Calculated properties

Calculations on Ca2Cu3InSn4 in P-4m2, No. 115 with r²SCAN yield a unit-cell volume (Z = 1) of 224.9 Å³.
With PET-OMat-S (machine-learned potential), we obtain for Sc2IrCo in Fm-3m, No. 225 a conventional cell volume (16 atoms) of 258.3 Å³.
With r²SCAN, we obtain for HfTa3C2 in C2/m, No. 12 a unit cell volume of 344.1 Å³, a number of atoms in the cell of 24 and a volume per atom of 14.34 Å³.
Calculations on C2H6N10O2 in P-1, No. 2 with HSE06+D3 yield a conventional cell volume of 180.9 Å³ and a number of atoms in the cell of 20.
Calculations on Cr2TiHf2N5 in Imm2, No. 44 with SevenNet-0 (machine-learned potential) yield a volume of the unit cell of 205.4 Å³ and a number of atoms in the cell of 20.
With rev-vdW-DF2, we obtain for CClF3 (R-13) in Cmc2_1, No. 36 (remark: doubtful: two programs disagree under rev-vdW-DF2) a volume of the conventional unit cell (20 atoms) of 311.5 Å³.
Calculations on WRh in Pmma, No. 51 with r²SCAN yield a volume of the unit cell (4 atoms) of 58.48 Å³ and a volume per atom of 14.62 Å³.
With GGA-PBE, we obtain for ordered In0.5Al1.5O3 in Pm, No. 6 a volume of the conventional unit cell (10 atoms) of 111.2 Å³.
Calculations on Cd3ZnSe4 in P3m1 with GGA-PBEsol yield a unit cell volume (8 atoms) of 214.0 Å³ and a volume per atom of 26.75 Å³.
Calculations on hP12-WB2 in P63/mmc with revPBE+D3 yield a unit-cell volume (Z = 4) of 107.3 Å³.
With r²SCAN, we obtain for Lu2MnSe4 spinel a unit cell volume of 1483 Å³, a number of formula units Z of 8 and a volume per atom of 26.49 Å³.
With r²SCAN, we obtain for ZrH in Fd-3m a cell volume V of 811.5 Å³ and a number of formula units Z of 32.
With SG4, we obtain for TiSe (titanium(II) selenide) in Pm-3m, No. 221 a cell volume V of 31.33 Å³ and a number of formula units Z of 1.
Calculations on TiWAl6 in P4/mmm, No. 123 with GGA-PBEsol yield a volume of the unit cell of 120.7 Å³ and a number of formula units Z of 1.
With r²SCAN, we obtain for ErFe5P3 in Pnma a volume of the unit cell of 472.7 Å³ and a number of atoms in the cell of 36.
With r²SCAN, we obtain for Hg2Au2O7 in Fd-3m, No. 227 a conventional cell volume of 1109 Å³ and a number of atoms in the cell of 88.
Calculations on Co2Pd4Ni5 in C2/m, No. 12 with MACE-MPA-0 (machine-learned potential) yield a unit-cell volume (22 atoms) of 279.5 Å³.
With MACE-MPA-0 (machine-learned potential), we obtain for Zr2InC in Cm a unit cell volume of 146.7 Å³ and a number of formula units Z of 2.
Calculations on V2AgO4 in Pmma, No. 51 with PBE+U yield a cell volume V (Z = 2) of 201.5 Å³ and a volume per atom of 14.39 Å³.
With HSE, we obtain for SrLaZrTaO4N2 in Pc, No. 7 a volume of the unit cell of 269.8 Å³ and a number of atoms in the cell of 20.
With r2SCAN+rVV10, we obtain for LaBi3O6 in Cmcm, No. 63 a conventional cell volume (Z = 4) of 701.6 Å³ and a volume per atom of 17.54 Å³.
With PET-OMAD-S (machine-learned potential), we obtain for In2SbSe in P4/mmm, No. 123 a volume of the conventional unit cell of 103.1 Å³ and a number of formula units Z of 1.
Calculations on ScInBiO2 in I4mm, No. 107 with GGA-PBEsol yield a unit cell volume of 179.6 Å³ and a number of formula units Z of 2.
Calculations on BaSeS in P4/mbm with r²SCAN yield a cell volume of 356.8 Å³ and a number of formula units Z of 4.